Q: What does r²SCAN give for CeCdF6 (#31)?
A: The magnetic moment is 0.00 μB/formula unit.

Task: estimate the r2SCAN+U result for Li3Cr2O5 (P1) (remark: the magnetic order is undecided).
Answer: total magnetic moment 0.00 μB/formula unit

Q: What does r2SCAN+rVV10 give for CaMg2As2 (P-3m1)?
A: The total magnetic moment is 0.00 μB per formula unit.

Task: estimate the LDA+U+SOC result for BaYMn2O6 (#123) (remark: another spin order may be lower).
Answer: total spin moment per formula unit 6.63 μB